Computed values

r2SCAN run on CoAlO2 (R-3m) finished: unit cell volume (hexagonal axes, Z = 3) = 118.8 Å³, volume per atom = 9.900 Å³
Stillinger-Weber (force field) run on Hg4SSe3 (Amm2) finished: unit cell volume = 437.5 Å³, number of formula units Z = 2
LDA run on B2 TiCo (remark: doubtful) finished: unit cell volume (Z = 1) = 24.43 Å³
r2SCAN run on BiSb3In4O12 (Pm) finished: unit cell volume = 270.8 Å³, number of formula units Z = 1, volume per atom = 13.54 Å³
AM05 run on bcc elemental barium finished: unit cell volume (2 atoms) = 122.1 Å³
PET-OMAD-S (machine-learned potential) run on cubic perovskite barium metatitanate finished: unit cell volume (Z = 1) = 62.78 Å³
rVV10 run on C6F4I2 (P2_1/c) finished: unit cell volume (Z = 2) = 412.7 Å³
r2SCANh run on W3PoTe12O48 (P1) finished: unit cell volume (Z = 1) = 749.4 Å³, volume per atom = 11.71 Å³
PBEsol run on VW2Ge6 (C2/m) finished: unit cell volume (18 atoms) = 264.5 Å³
r2SCAN run on PbF3 (R-3m) finished: unit cell volume (hexagonal axes, 24 atoms) = 353.5 Å³
r2SCAN run on Re2BeB (Amm2) finished: unit cell volume = 82.32 Å³, number of formula units Z = 2, volume per atom = 10.29 Å³
N12 run on CsRbKAt3 (C2/m) finished: unit cell volume = 1337 Å³, number of formula units Z = 4